Simulation summary

Task: estimate the DFT (PBEsol) result for the Mn-Fe-Pt-Ni compound MnFePt$_{3}$Ni$_{3}$ [No. 115].
Answer: cell volume V 101.6 Å³, number of formula units Z 1 and volume per atom 12.70 Å³

Q: What does r2SCAN meta-GGA give for the zinc tin oxide ZnSn$_{3}$O$_{7}$ [No. 2]?
A: The cell volume V is 262.0 Å³ and the number of atoms in the cell is 22.

Q: What does PBE+D3(BJ) give for SbGaSe$_{2}$Te [No. 160]?
A: The cell volume V (hexagonal axes) is 384.8 Å³, the number of formula units Z is 3 and the volume per atom is 25.65 Å³.

Task: estimate the HSE06 hybrid DFT result for the tungsten aluminum boride WAlB$_{4}$ [No. 191].
Answer: cell volume V 51.46 Å³ and number of formula units Z 1

Task: estimate the r2SCAN meta-GGA result for the Ti-Ru-Rh-Al compound TiRuRhAl [No. 216].
Answer: cell volume V (Z = 4) 221.8 Å³

Q: What does r2SCAN+U give for the sodium lithium neptunium iodide Na$_{2}$LiNpI$_{6}$ [No. 146]?
A: The cell volume V (hexagonal axes, Z = 3) is 1155 Å³ and the volume per atom is 38.51 Å³.

Task: estimate the r2SCAN meta-GGA result for the titanium tungsten nitride TiWN$_{2}$ [No. 123].
Answer: cell volume V 39.16 Å³ and number of formula units Z 1

Q: What does DFT (PBEsol) give for Cd$_{4}$SSe$_{3}$ [No. 123]?
A: The cell volume V is 172.5 Å³, the number of formula units Z is 1 and the volume per atom is 21.57 Å³.